First-principles data

LiSc2NbO6 [R3], +1.5% biaxial strain in the (0001) plane by hybrid DFT (HSE06) -> theoretical band gap 5.5 eV
NaInSe₂ (sodium indium selenide) [C2], at the lattice parameters of NaInS₂ by hybrid DFT (HSE06) -> theoretical band gap 2.3 eV
SrAuAs (strontium gold arsenide) [P6̄m2] by DFT (PBEsol) -> theoretical band gap 0.0 eV
Ge1 K2 Te3 [C2/m] by DFT (r2SCAN) -> theoretical band gap 0.6 eV
Co3Cr3Sb2O16 [P1] by r2SCAN+U -> theoretical band gap 0.6 eV
HfZrCo2Zn [Imm2], +2.25% uniaxial strain along [010], other dimensions held by DFT (LDA) -> theoretical band gap 0.0 eV
monoclinic disilver carbonate by r2SCAN+rVV10 -> theoretical band gap 0.8 eV [experiment: band gap 2.5 eV (monoclinic)]
Ti-Au-In compound TiAuIn₂ [P4/mmm], uniaxial strain ε = -1.2% along [001] by hybrid DFT (HSE06) -> theoretical band gap 0.0 eV
Co-Al compound Co₃Al₄ [R3m], (112̄0) surface plane, 5.4 Å thin film by DFT (PBEsol) -> theoretical band gap 0.0 eV